DFT results

AgSiF₅ (space group C2/c) by r²SCAN shifted to the HSE06 gap => absorption threshold for vertical transitions at α = 1 μm⁻¹ 6.03 eV, theoretical absorption onset relative to the band gap 0.91 eV, absorption threshold for vertical transitions at α = 10 μm⁻¹ 8.48 eV, α_dir(589 nm) 0.00 per μm, maximum theoretical PV efficiency for a 0.5-micrometer-thick absorber (direct absorption only) 0.0 %
monoclinic fergusonite-type HoNbO₄ by r²SCAN shifted to the HSE06 gap (remark: 4f levels left out) => absorption threshold for vertical transitions at α = 1 μm⁻¹ 5.40 eV, theoretical absorption onset relative to the band gap 0.16 eV, absorption threshold for vertical transitions at α = 10 μm⁻¹ 5.68 eV, α_dir(589 nm) 0.00 per μm, maximum theoretical PV efficiency for a 0.5-micrometer-thick absorber (direct absorption only) 0.0 %
MgV₂O₄ (space group Cm) by r²SCAN+U shifted to the HSE06 gap => absorption threshold for vertical transitions at α = 1 μm⁻¹ 2.97 eV, theoretical absorption onset relative to the band gap 0.25 eV, absorption threshold for vertical transitions at α = 10 μm⁻¹ 3.14 eV, α_dir(589 nm) 0.00 per μm, maximum theoretical PV efficiency for a 0.5-micrometer-thick absorber (direct absorption only) 4.7 %
K₂GeTe₃O₁₂ (space group R3̄m) by r²SCAN shifted to the HSE06 gap => absorption threshold for vertical transitions at α = 1 μm⁻¹ 3.67 eV, theoretical absorption onset relative to the band gap 0.98 eV, absorption threshold for vertical transitions at α = 10 μm⁻¹ 4.63 eV, α_dir(589 nm) 0.00 per μm, maximum theoretical PV efficiency for a 0.5-micrometer-thick absorber (direct absorption only) 0.6 %
KTbSnCl₆ (space group P3̄1c) by r²SCAN+rVV10 shifted to the HSE06 gap (remark: 4f levels left out) => absorption threshold for vertical transitions at α = 1 μm⁻¹ 4.98 eV, theoretical absorption onset relative to the band gap 0.13 eV, absorption threshold for vertical transitions at α = 10 μm⁻¹ 4.98 eV, α_dir(589 nm) 0.00 per μm, maximum theoretical PV efficiency for a 0.5-micrometer-thick absorber (direct absorption only) 0.0 %
GaPH₄Cl₄ (space group I4₁/a) by r²SCAN+rVV10 shifted to the HSE06 gap => absorption threshold for vertical transitions at α = 1 μm⁻¹ 6.16 eV, theoretical absorption onset relative to the band gap 0.26 eV, absorption threshold for vertical transitions at α = 10 μm⁻¹ 6.43 eV, α_dir(589 nm) 0.00 per μm, maximum theoretical PV efficiency for a 0.5-micrometer-thick absorber (direct absorption only) 0.0 %
LiZn(CO₃)(OH) (space group Pmn2₁) by r²SCAN shifted to the HSE06 gap => absorption threshold for vertical transitions at α = 1 μm⁻¹ 6.69 eV, theoretical absorption onset relative to the band gap 0.77 eV, absorption threshold for vertical transitions at α = 10 μm⁻¹ 7.55 eV, α_dir(589 nm) 0.00 per μm, maximum theoretical PV efficiency for a 0.5-micrometer-thick absorber (direct absorption only) 0.0 %
SrCaCdBr₆ (space group P3̄1c) by r²SCAN+rVV10 shifted to the HSE06 gap => absorption threshold for vertical transitions at α = 1 μm⁻¹ 4.78 eV, theoretical absorption onset relative to the band gap 0.09 eV, absorption threshold for vertical transitions at α = 10 μm⁻¹ 5.16 eV, α_dir(589 nm) 0.00 per μm, maximum theoretical PV efficiency for a 0.5-micrometer-thick absorber (direct absorption only) 0.0 %
La₄FeGa₃O₁₂ (space group P1̄) by r²SCAN+U shifted to the HSE06 gap => absorption threshold for vertical transitions at α = 1 μm⁻¹ 4.03 eV, theoretical absorption onset relative to the band gap 0.24 eV, absorption threshold for vertical transitions at α = 10 μm⁻¹ 4.64 eV, α_dir(589 nm) 0.00 per μm, maximum theoretical PV efficiency for a 0.5-micrometer-thick absorber (direct absorption only) 0.0 %
K₂NaMnF₆ (space group I4/mmm) by r²SCAN+U shifted to the HSE06 gap => absorption threshold for vertical transitions at α = 1 μm⁻¹ 3.61 eV, theoretical absorption onset relative to the band gap 0.08 eV, α_dir(589 nm) 0.00 per μm, maximum theoretical PV efficiency for a 0.5-micrometer-thick absorber (direct absorption only) 0.7 %
K₂HfF₆ (space group C2/c) by r²SCAN shifted to the HSE06 gap => absorption threshold for vertical transitions at α = 1 μm⁻¹ 9.22 eV, theoretical absorption onset relative to the band gap 0.43 eV, absorption threshold for vertical transitions at α = 10 μm⁻¹ 9.59 eV, α_dir(589 nm) 0.00 per μm, maximum theoretical PV efficiency for a 0.5-micrometer-thick absorber (direct absorption only) 0.0 %
C₁₈H₈F₁₆I₂N₄ (space group P1̄) by r²SCAN+rVV10 shifted to the HSE06 gap => absorption threshold for vertical transitions at α = 1 μm⁻¹ 3.31 eV, theoretical absorption onset relative to the band gap 0.06 eV, absorption threshold for vertical transitions at α = 10 μm⁻¹ 3.67 eV, α_dir(589 nm) 0.00 per μm, maximum theoretical PV efficiency for a 0.5-micrometer-thick absorber (direct absorption only) 1.3 %
Zn₂V₃O₈ (space group R3̄m) by r²SCAN+U shifted to the HSE06 gap => absorption threshold for vertical transitions at α = 1 μm⁻¹ 2.75 eV, theoretical absorption onset relative to the band gap 0.10 eV, absorption threshold for vertical transitions at α = 10 μm⁻¹ 2.76 eV, α_dir(589 nm) 0.00 per μm, maximum theoretical PV efficiency for a 0.5-micrometer-thick absorber (direct absorption only) 7.5 %
MgAl₂S₄ (space group R3̄m) by r²SCAN+rVV10 shifted to the HSE06 gap => absorption threshold for vertical transitions at α = 1 μm⁻¹ 4.21 eV, theoretical absorption onset relative to the band gap 1.23 eV, absorption threshold for vertical transitions at α = 10 μm⁻¹ 4.89 eV, α_dir(589 nm) 0.00 per μm, maximum theoretical PV efficiency for a 0.5-micrometer-thick absorber (direct absorption only) 0.8 %
NaLi2CrCl6 (space group C2/c) by r²SCAN+U shifted to the HSE06 gap => absorption threshold for vertical transitions at α = 1 μm⁻¹ 4.08 eV, theoretical absorption onset relative to the band gap 0.29 eV, absorption threshold for vertical transitions at α = 10 μm⁻¹ 4.56 eV, α_dir(589 nm) 0.00 per μm, maximum theoretical PV efficiency for a 0.5-micrometer-thick absorber (direct absorption only) 0.0 %
SrBe₂Si₂O₇ (space group Pmn2₁) by r²SCAN shifted to the HSE06 gap => absorption threshold for vertical transitions at α = 1 μm⁻¹ 7.96 eV, theoretical absorption onset relative to the band gap 0.60 eV, absorption threshold for vertical transitions at α = 10 μm⁻¹ 8.64 eV, α_dir(589 nm) 0.00 per μm, maximum theoretical PV efficiency for a 0.5-micrometer-thick absorber (direct absorption only) 0.0 %